First-principles data

Compound  Symmetry  Theory  Remark  Result
CrRh2  P63/mmc  r2SCAN  -  conventional cell volume (6 atoms) 80.94 Å³
body-centered cubic molybdenum  -  PET-OMat-S (machine-learned potential)  -  conventional cell volume (2 atoms) 31.57 Å³; volume per atom 15.79 Å³
Fr₂SeBr₄Cl₂  #139  r2SCAN+rVV10  -  conventional cell volume 608.0 Å³; number of formula units Z 2; volume per atom 33.78 Å³
Tb3Cu3AlSi2  Cmc21  r2SCAN  -  conventional cell volume 682.9 Å³; number of formula units Z 4
NbRh  P4/mmm  SCAN  -  conventional cell volume 31.06 Å³; number of atoms in the cell 2
K5SeCl3  P-62m  LDA  -  conventional cell volume 358.6 Å³; number of formula units Z 1
LaPdZn  #62  r2SCAN  -  conventional cell volume 258.4 Å³; number of atoms in the cell 12
ScNaNbVO₇  #1  PET-OMat-S (machine-learned potential)  -  conventional cell volume 160.2 Å³; number of atoms in the cell 11
CsNa₂BP₂  #8  r2SCAN+rVV10  -  conventional cell volume 341.0 Å³; number of atoms in the cell 12; volume per atom 28.42 Å³
CoMnTe₂  #164  PBEsol  -  conventional cell volume (Z = 1) 73.50 Å³; volume per atom 18.38 Å³
BaSrPtBi  F-43m  r2SCAN  -  conventional cell volume (16 atoms) 510.2 Å³; volume per atom 31.89 Å³
CeThO4  R-3m  r2SCAN  -  conventional cell volume (hexagonal axes) 252.7 Å³; number of atoms in the cell 18
HfTi₂Cu  #123  PET-OMat-S (machine-learned potential)  -  conventional cell volume (Z = 1) 68.48 Å³
Hg₃Zn₂Se₅  #8  PBEsol  -  conventional cell volume 522.6 Å³; number of formula units Z 2
Ge₅Si  #119  SevenNet-l3i5 (machine-learned potential)  -  conventional cell volume 277.2 Å³; number of formula units Z 2; volume per atom 23.10 Å³
TaNbMn₂Cr₂  #44  r2SCAN  doubtful  conventional cell volume 164.6 Å³; number of atoms in the cell 12